r2SCAN+rVV10 with HSE06 band edges gives Pnma Co2Si(100) on R-3c TeO3(01-12) (remark: this method failed a lab check: a barrier's change between two metals on one substrate) an electron barrier of -0.17 eV and a hole barrier of 3.32 eV.